DFT results

Crystal & Space group & Method & Isochoric heat capacity (50 K) [J/(mol K)] & Isochoric heat capacity (100 K) [J/(mol K)] & Isochoric heat capacity (200 K) [J/(mol K)] & Isochoric heat capacity (298 K) [J/(mol K)] & Isochoric heat capacity (600 K) [J/(mol K)] & Isochoric heat capacity (1000 K) [J/(mol K)] \\
\hline
Sr2AgF8 & Immm & DFT (r2SCAN) & 56 & 135 & 213 & 242 & 265 & 271 \\